Calculated properties

DFT (r2SCAN) gives Ba2Ag5In5 (space group No. 47) a Ba 5d partial density of states at the Fermi level per eV per Ba atom of 0.79, an Ag 4d partial density of states at the Fermi level per eV per Ag atom of 0.048, an In 5s partial density of states at the Fermi level per eV per In atom of 0.077 and an In 5p partial density of states at the Fermi level per eV per In atom of 0.47.
DFT (r2SCAN) gives TiFePtGa (space group No. 216) a reflection dip wavelength λ_dip of 580 nm and a dip reflectance of 45 %.
r²SCAN+SOC gives L12 Fe3Ga (under biaxial strain of +2% in the (001) plane, other dimensions fixed) a net spin moment of 1.85 μB per atom.
hybrid DFT (HSE06) gives epsilon-Ti2N a min. optical phonon freq. at Γ (imag. as negative) of 64.27 cm-1.
RPA+ on HSE06's orbitals gives diffusion of interstitial C in HfZrO4 (ordered ferroelectric, doubly negative) (remark: this method missed its lab check) an E_mig for diffusion along [1 0 0] of 1.14 eV.
DFT-PBEsol predicts that NaSrInF6 (space group No. 149) (pressurized to 5 GPa) has a min. optical phonon freq. at Γ (imag. as negative) of -29.19 cm-1, a mean electronic dielectric constant ε∞ of 2.184, a n∞ (orientational average) of 1.478 and an optical birefringence (extraordinary minus ordinary) of -0.015.
DFT (r2SCAN) gives Gd2W4O15 (space group No. 14) a computed energy band gap of 4.40 eV.
DFT (r2SCAN) gives NaCuHfSe2S (space group No. 63) a magnitude of CQ(Cu) of 8.90 MHz, a highest zero-field quadrupole resonance frequency of the Cu nuclei of 4.52 MHz, a Vzz(Hf) of 6.12 ×10²¹ V/m², an asymmetry parameter of the electric field gradient at Hf of 0.69, a magnitude of CQ(Hf) of 499 MHz and a highest zero-field quadrupole resonance frequency of the Hf nuclei of 101 MHz.
DFT (r2SCAN) predicts that the TiSn2O4(111) surface (space group No. 135) (O termination above O (out of SnO), Sn (out of SnO) and Sn, from the bulk band edges) has an E_vac − E_CBM of 3.77 eV.
DFT (LDA) gives Sc2WB6 (space group No. 191) a min. optical phonon freq. at Γ (imag. as negative) of 237.2 cm-1.
DFT (r2SCAN) predicts that Ti2FePdPt2Al2 (space group No. 115) has a net spin moment of 0.00 μB per atom.
strained cells' levels (r²SCAN, without spin-orbit coupling) gives Lu2Y2C3 (space group No. 199) (temperature: 600, bands: hse06, carriers: holes, doping: 19) a valence-band deformation potential of 1.2 eV.
DFT (r2SCAN) predicts that TlBi2NpO8 (space group No. 12) has an average volume per atom of 16.0 A^3/atom.
HSE12 gives WAu3 (space group Pmmn) (+0.75% uniaxial strain along [010]) an average volume per atom of 16.8 A^3/atom.
DFT (r2SCAN) gives Ta2MoC2 (space group No. 139) an average volume per atom of 12.4 A^3/atom.
B3LYP predicts that MnSiO3 (space group P21/c) has a bulk elastic modulus of 75 GPa. As measured, it has a bulk modulus of 102 GPa (clinopyroxene P21/c).
r²SCAN+rVV10 gives CsRbSnS3 (space group No. 12) a Sn–S nearest-neighbor distance of 2.33 Å, a Rb–S nearest-neighbor distance of 3.23 Å and a Cs–S nearest-neighbor distance of 3.50 Å.
DFT (r2SCAN) predicts that LaPdCuGe2 (space group No. 129) has a magnitude of CQ(Pd) of 34.0 MHz, a highest zero-field quadrupole resonance frequency of the Pd nuclei of 10.2 MHz, a Vzz(Cu) of -1.34 ×10²¹ V/m², an asymmetry parameter of the electric field gradient at Cu of 0.00, a magnitude of CQ(Cu) of 7.11 MHz and a highest zero-field quadrupole resonance frequency of the Cu nuclei of 3.55 MHz.
DFT (r2SCAN) predicts that Na4Au3Al (space group No. 160) has a net spin moment of 0.00 μB per atom.
DFT (r2SCAN) predicts that TiNbIn (space group No. 194) has a D(EF) of 0.48 per eV per atom.
hybrid DFT (HSE06) gives a nearest-neighbor Be_Ga–Sn_In pair in CuAu-type InGaAs2 (ordered alloy structure) (remark: Be_Ga–Sn_In(0) can rearrange into a lower defect; shallow levels aren't counted) a charge state with the lowest formation energy at every EF in the gap of 0 e.
DFT (r2SCAN) gives NaYMgWO6 (space group No. 4) a ΔHf of -2.92 eV per atom.
r²SCAN+rVV10 predicts that Pmmn RuB2(001) on P63/mmc WS2(0001) has a closest atomic contact across the interface of 2.37 Å and a dipole potential step across the interface of -0.713 eV.
DFT (r2SCAN) predicts that the interface between InAs and the GaSb(001) substrate has a valence band lineup (InAs measured from GaSb) of -0.40 eV and a conduction band lineup (InAs measured from GaSb) of -0.77 eV.